First-principles data

With r2SCAN meta-GGA, we obtain for BaSr3Li4Sb4 (C2/m) an average nearest-neighbor distance at the 3-coordinate Li site of 2.790 Å.